With DFT-r2SCAN, we obtain for Li4GaTiSi2O8(PO4) (space group Cc) a volume of the unit cell (84 atoms) of 890.4 Å³. Calculations on SnCu$_2$BeSe$_4$ (space group Fmm2, no. 42) with DFT-r2SCAN yield a volume of the unit cell of 688.8 Å³ and a number of atoms in the cell of 32. Calculations on SnTi$_5$C$_3$S (space group R3m, no. 160) with DFT-r2SCAN yield a volume of the unit cell (hexagonal axes, 30 atoms) of 388.8 Å³ and a volume per atom of 12.96 Å³. Calculations on Gd$_8$C$_3$S$_6$ (space group P$\bar{3}$1m, no. 162) with DFT-PBE yield a volume of the unit cell (17 atoms) of 367.5 Å³ and a volume per atom of 21.62 Å³. Calculations on Li$_2$P$_4$S$_{11}$ (space group C2, no. 5) with DFT-r2SCAN yield a volume of the unit cell (Z = 2) of 786.1 Å³ and a volume per atom of 23.12 Å³. With AM05, we obtain for TaSi$_2$C$_3$ (space group I$\bar{4}$m2, no. 119) a volume of the unit cell of 139.1 Å³, a number of atoms in the cell of 12 and a volume per atom of 11.59 Å³. With DFT-PBEsol, we obtain for CuZr (space group Cm) a volume of the unit cell (Z = 8) of 269.9 Å³ and a volume per atom of 16.87 Å³. Calculations on RbO (space group Cmce, no. 64) with DFT-r2SCAN yield a volume of the unit cell (16 atoms) of 352.5 Å³. With DFT-r2SCAN, we obtain for BaPt2Zn5 (space group Immm) a volume of the unit cell (Z = 2) of 334.7 Å³ and a volume per atom of 20.92 Å³. Calculations on ordered W$_{0.75}$Mo$_{0.25}$O$_3$ (space group R$\bar{3}$, no. 148) with PET-OMAD-S (machine-learned potential) yield a volume of the unit cell (hexagonal axes, 48 atoms) of 635.5 Å³ and a volume per atom of 13.24 Å³. With DFT-PBE, we obtain for SnK$_4$S$_4$ (space group P$\bar{4}$3m, no. 215) a volume of the unit cell (Z = 1) of 283.9 Å³. Calculations on palmierite-type Nb$_2$Ba$_3$O$_8$ with DFT-r2SCAN yield a volume of the unit cell (hexagonal axes, 39 atoms) of 679.0 Å³. With r2SCAN+D3(BJ), we obtain for C28H20F4N6 (space group P21/m) (remark: doubtful: the cell isn't fully relaxed) a volume of the unit cell (116 atoms) of 1155 Å³ and a volume per atom of 9.958 Å³. With DFT-PBEsol, we obtain for Au$_2$PtY (space group I4/mmm, no. 139) a volume of the unit cell (8 atoms) of 145.6 Å³. With PET-OMat-S (machine-learned potential), we obtain for ZrTaAlC (space group P-3m1) a volume of the unit cell of 127.0 Å³ and a number of atoms in the cell of 8. Calculations on Zn$_4$KP$_3$ (space group R$\bar{3}$m, no. 166) with DFT-PBEsol yield a volume of the unit cell (hexagonal axes, Z = 3) of 463.5 Å³.